First-principles data

At the r²SCAN level, Pb$_3$Ti$_2$SnO$_9$ (#8) shows a volume of the unit cell of 389.9 Å³ and a number of formula units Z of 2.
At the optB86b-vdW level, elemental selenium (Se) (#63) shows a volume of the unit cell (8 atoms) of 230.4 Å³ and a volume per atom of 28.80 Å³.
According to PET-OMat-S (machine-learned potential), BaMg$_2$Bi$_2$ (#164) has a volume of the unit cell of 175.8 Å³ and a number of atoms in the cell of 5.
At the BLYP level, RbBi$_2$ (#227) shows a volume of the unit cell (Z = 8) of 989.3 Å³ and a volume per atom of 41.22 Å³.
At the r²SCAN level, potassium cyanide (KCN) (#123) shows a volume of the unit cell (12 atoms) of 301.9 Å³.
According to r²SCAN, CdPtH$_6$ (#148) has a volume of the unit cell (hexagonal axes) of 225.3 Å³ and a number of atoms in the cell of 24.
At the r²SCAN level, TiNb$_3$Cu$_6$Al$_2$ (#164) shows a volume of the unit cell (Z = 1) of 170.0 Å³.
According to GGA-PBE, Sb2B4O9 (P1) has a volume of the unit cell of 488.4 Å³ and a number of formula units Z of 1.
According to GGA-PBEsol, Zr$_3$Si$_2$ (#127) has a volume of the unit cell of 182.0 Å³ and a number of atoms in the cell of 10.
At the r²SCAN level, TaW$_5$Ti$_2$ (#139) shows a volume of the unit cell (16 atoms) of 257.0 Å³ and a volume per atom of 16.06 Å³.
According to rVV10, CsCl-type YbIn has a volume of the unit cell (2 atoms) of 54.88 Å³ and a volume per atom of 27.44 Å³.
At the rVV10 level, Zr$_5$Ge$_3$ (#193) shows a volume of the unit cell of 325.0 Å³, a number of atoms in the cell of 16 and a volume per atom of 20.31 Å³.
According to rev-vdW-DF2, Li$_2$IrBr$_6$ (#148) has a volume of the unit cell (hexagonal axes, 27 atoms) of 655.0 Å³.
At the r²SCAN level, PdAu$_2$Zn$_6$ (#71) shows a volume of the unit cell of 291.4 Å³ and a number of formula units Z of 2.
At the r²SCAN level, AgGa$_5$Bi (#123) shows a volume of the unit cell (Z = 1) of 145.2 Å³ and a volume per atom of 20.74 Å³.
According to r²SCAN, TlAg$_2$InCl$_6$ (#148) has a volume of the unit cell (hexagonal axes) of 880.7 Å³, a number of formula units Z of 3 and a volume per atom of 29.36 Å³.
According to r²SCAN, Al$_5$O$_3$N$_3$ (#25) has a volume of the unit cell (11 atoms) of 124.1 Å³ and a volume per atom of 11.28 Å³.
At the r2SCAN+rVV10 level, MgZn3Se4 (I-42m) shows a volume of the unit cell of 373.1 Å³ and a number of atoms in the cell of 16.
At the r2SCAN-L level, lutetium sesquiselenide (Lu$_2$Se$_3$) (#167) shows a volume of the unit cell (hexagonal axes, 30 atoms) of 812.6 Å³ and a volume per atom of 27.09 Å³.
According to GGA-PBE, CsY2CAs (P4mm) has a volume of the unit cell (5 atoms) of 175.4 Å³ and a volume per atom of 35.07 Å³.
At the optB88-vdW level, CsCaH$_2$F (#123) shows a volume of the unit cell of 94.87 Å³ and a number of formula units Z of 1.
At the rev-vdW-DF2 level, PtMoS4 (C2/m) shows a volume of the unit cell of 222.2 Å³ and a number of formula units Z of 2.
At the r2SCAN+rVV10 level, K$_5$InSe$_4$ (#14) shows a volume of the unit cell (Z = 4) of 1332 Å³.
At the r2SCAN+D3(BJ) level, CBr4 (Fdd2) shows a volume of the unit cell (Z = 8) of 1253 Å³.